Within MACE-MPA-0 (machine-learned potential), TaMoIr3Co3 [Amm2, no. 38] is found to have a unit cell volume of 216.3 Å³ and a number of formula units Z of 2.
MgCd2HgS4 [P1] was studied in MACE-MPA-0 (machine-learned potential), where its unit cell volume (8 atoms) equals 205.7 Å³.
Ba3Sr2Ge3 [I4cm, no. 108] was studied in r²SCAN, where its unit cell volume equals 1154 Å³ and its number of atoms in the cell equals 32.
Within r²SCAN, ZrZn2Ga [I4/mmm, no. 139] is found to have a unit cell volume (8 atoms) of 135.2 Å³.
GaAl4Sb5 [I-4m2, no. 119] was studied in r²SCAN, where its unit cell volume equals 587.0 Å³ and its number of formula units Z equals 2.
V2O [C2/m, no. 12] was studied in r²SCAN, where its unit cell volume equals 64.74 Å³ and its number of atoms in the cell equals 6.
Within PET-OMat-S (machine-learned potential), CrFe2AuN [P4/mmm, no. 123] is found to have a unit cell volume of 58.37 Å³, a number of atoms in the cell of 5 and a volume per atom of 11.67 Å³.
Within GGA-PBEsol, Ga2AlSb3 [Imm2, no. 44] is found to have a unit cell volume (Z = 2) of 344.9 Å³.
Within PET-OMat-S (machine-learned potential), TaBGe2 [R3m, no. 160] is found to have a unit cell volume (hexagonal axes, Z = 3) of 195.4 Å³ and a volume per atom of 16.28 Å³.
Within PET-MAD-S 1.6 (machine-learned potential), GeCSn14 [F-43m] is found to have a unit cell volume (Z = 4) of 2023 Å³ and a volume per atom of 31.60 Å³.
Ta3Mn [Cmmm, no. 65] was studied in GGA-PBEsol, where its unit cell volume equals 127.3 Å³ and its number of atoms in the cell equals 8.
Within GGA-PBEsol, TaVC2 [P4/mmm, no. 123] is found to have a unit cell volume of 40.10 Å³, a number of formula units Z of 1 and a volume per atom of 10.02 Å³.
LaMg6In6 [Immm] was studied in r²SCAN, where its unit cell volume equals 626.9 Å³ and its number of formula units Z equals 2.
Within HSE, Al5Sb3As2 [C2, no. 5] is found to have a unit cell volume of 531.2 Å³ and a number of formula units Z of 2.
BaBiBS4 [C2/m] was studied in GGA-PBEsol, where its unit cell volume equals 661.8 Å³ and its number of atoms in the cell equals 28.
LuIr2B2N [I4/mmm, no. 139] was studied in r²SCAN-L, where its unit cell volume equals 147.1 Å³ and its number of formula units Z equals 2.
Pb7SSe5Te [R3m, no. 160] was studied in r²SCAN, where its unit cell volume (hexagonal axes) equals 1250 Å³ and its number of atoms in the cell equals 42.
Within rev-vdW-DF2, WMoS4 [P-6m2, no. 187] is found to have a unit cell volume of 107.9 Å³ and a number of atoms in the cell of 6.
Within HSEsol, Ba2YGaTe5 [Cmc21] is found to have a unit cell volume of 1243 Å³ and a number of atoms in the cell of 36.
Within r²SCAN+rVV10, LaAsSe [P2_1/m, no. 11] is found to have a unit cell volume of 308.6 Å³, a number of atoms in the cell of 12 and a volume per atom of 25.72 Å³.
AgSe2 [Pa-3, no. 205] was studied in r²SCAN, where its unit cell volume equals 277.0 Å³, its number of atoms in the cell equals 12 and its volume per atom equals 23.08 Å³.
Within GGA-PBEsol, VIr2Te6 [C2/m, no. 12] is found to have a unit cell volume (Z = 2) of 430.4 Å³ and a volume per atom of 23.91 Å³.
Within GGA-PBEsol, HfN [P6_3mc, no. 186] is found to have a unit cell volume (4 atoms) of 57.47 Å³.
Na2ZnSiO4 [Pc, no. 7] was studied in r²SCAN, where its unit cell volume equals 199.4 Å³ and its number of formula units Z equals 2.
Within GFN1-xTB (tight binding), In2PAs [R-3m, no. 166] is found to have a unit cell volume (hexagonal axes) of 235.5 Å³ and a number of formula units Z of 3.
Within GGA-PBEsol, LuIn2BiTe4 [P2/m, no. 10] is found to have a unit cell volume of 255.1 Å³ and a number of atoms in the cell of 8.
Within GGA-PBEsol, Sc2GaAl [Pmma, no. 51] is found to have a unit cell volume of 147.4 Å³ and a number of atoms in the cell of 8.
Within GGA-PBEsol, Ca2Ru2BC [P4mm, no. 99] is found to have a unit cell volume of 116.0 Å³ and a number of atoms in the cell of 6.
Within MACE-MPA-0+D3(BJ) (machine-learned potential), SbS2 [C2/m] is found to have a unit cell volume of 552.6 Å³ and a number of formula units Z of 8.
Within vdW-DF3-opt1, MgZn3Te4 [Pm, no. 6] is found to have a unit cell volume (8 atoms) of 233.2 Å³.
Ti2CO [R-3m, no. 166] was studied in GGA-PBE, where its unit cell volume (hexagonal axes, 12 atoms) equals 121.3 Å³.
MnCr2PbSe6 [R3] was studied in r²SCAN, where its unit cell volume (hexagonal axes) equals 676.4 Å³ and its number of formula units Z equals 3.